{"compound": "Ga₂InLu₂N₅", "space_group": "I4mm", "method": "SOGGA11", "hole effective mass (harmonic mean over directions) [m0]": 0.388, "median photon energy of the optical transitions [eV]": 5.408}
{"compound": "Mg₄CsAs₃", "space_group": "P4/mmm", "method": "DFT (r2SCAN)", "hole effective mass (harmonic mean over directions) [m0]": 1.023, "Voigt–Reuss–Hill shear modulus [GPa]": 20.28, "isotropic Young's modulus in the Voigt–Reuss–Hill (VRH) scheme [GPa]": 49.66, "second-order elastic constant C11 [GPa]": 84.48, "second-order elastic constant C12 [GPa]": 13.68}
{"compound": "MgSbSe₂I", "space_group": "C2/m", "method": "DFT (r2SCAN)", "hole effective mass (harmonic mean over directions) [m0]": 0.712}
{"compound": "Ba2CaAl2As4", "space_group": "C2/m", "method": "HLE17", "hole effective mass (harmonic mean over directions) [m0]": 0.816}
{"compound": "MgScInS4", "space_group": "Imma", "method": "DFT-PBEsol", "hole effective mass (harmonic mean over directions) [m0]": 0.411, "Voigt–Reuss–Hill shear modulus [GPa]": 26.83, "isotropic Young's modulus in the Voigt–Reuss–Hill (VRH) scheme [GPa]": 71.88, "Poisson's ratio ν_H in the Hill approximation": 0.340, "polycrystalline longitudinal elastic wave velocity v_l [km s⁻¹]": 5.656}
{"compound": "Zn₇SrO₈", "space_group": "P3m1", "method": "MS0", "hole effective mass (harmonic mean over directions) [m0]": 0.727}
{"compound": "Mg₂SrAsP", "space_group": "Cmmm", "system": "1/1 superlattice", "method": "DFT-PBEsol", "remark": "doubtful", "hole effective mass (harmonic mean over directions) [m0]": 0.426}
{"compound": "Tl₃PS₃", "space_group": "R3m", "method": "DFT-PBEsol", "hole effective mass (harmonic mean over directions) [m0]": 0.576, "Voigt–Reuss–Hill shear modulus [GPa]": 3.02, "isotropic Young's modulus in the Voigt–Reuss–Hill (VRH) scheme [GPa]": 8.73, "second-order elastic constant C11 [GPa]": 32.67, "second-order elastic constant C12 [GPa]": 23.61}
{"compound": "Ga₂In₂Te₃Se₃", "space_group": "Cm", "system": "lattice fixed to that of In₂Ga₂Te₃S₃", "method": "rev-vdW-DF2", "remark": "doubtful: the gap is so narrow that the bands may be inverted", "hole effective mass (harmonic mean over directions) [m0]": 0.385}
{"compound": "AgK₂Rb₃Sb₂", "space_group": "R3̄m", "method": "MS-B86bl", "remark": "doubtful", "hole effective mass (harmonic mean over directions) [m0]": 1.085}
{"compound": "BiSc₂LiO₆", "space_group": "R3", "system": "-2.25% biaxial strain in (0001), no Poisson relaxation", "method": "BEEF-vdW", "hole effective mass (harmonic mean over directions) [m0]": 1.918, "strain energy [meV atom⁻¹]": 12.72, "mean in-plane normal stress in the tension-positive convention [GPa]": -7.231}
{"compound": "C₇H₆N₂", "space_group": "P2₁", "system": "under 1.5 GPa pressure", "method": "HSE06+D3", "remark": "doubtful", "hole effective mass (harmonic mean over directions) [m0]": 4.614}
{"compound": "Sr₃AsClBr₂", "space_group": "P4/mmm", "system": "+1% biaxial strain in (001), no Poisson relaxation", "method": "TASK", "hole effective mass (harmonic mean over directions) [m0]": 0.530}
{"compound": "HfPbGe2O8", "space_group": "Cmm2", "method": "DFT-PBEsol", "hole effective mass (harmonic mean over directions) [m0]": 1.788, "Voigt–Reuss–Hill shear modulus [GPa]": 93.56, "isotropic Young's modulus in the Voigt–Reuss–Hill (VRH) scheme [GPa]": 241.9, "Poisson's ratio ν_H in the Hill approximation": 0.293, "polycrystalline longitudinal elastic wave velocity v_l [km s⁻¹]": 6.282}
{"compound": "PbSrO₂", "space_group": "Pmmn", "method": "r2SCAN+rVV10", "remark": "doubtful", "hole effective mass (harmonic mean over directions) [m0]": 1.451}
{"compound": "CdCN₂", "space_group": "R3̄m", "system": "-2.4% biaxial strain in (0001), no Poisson relaxation", "method": "vdW-DF3-opt1", "remark": "doubtful", "hole effective mass (harmonic mean over directions) [m0]": 0.760}